{"formula": "zinc phosphorus triselenide", "sg": "P-31m", "xc": "r2SCAN, averaged at 300 K", "direction-averaged hole mass [m_e]": 0.56}
{"formula": "brannerite-type cadmium metavanadate", "sg": "C2/m", "xc": "r2SCAN, averaged at 300 K", "direction-averaged hole mass [m_e]": 1.31}
{"formula": "In2GaAlO6", "sg": "P-6m2", "xc": "r2SCAN, averaged at 300 K", "direction-averaged hole mass [m_e]": 4.02}
{"formula": "Na3AgS2", "sg": "Ibam", "xc": "r2SCAN+rVV10, averaged at 300 K", "direction-averaged hole mass [m_e]": 1.50}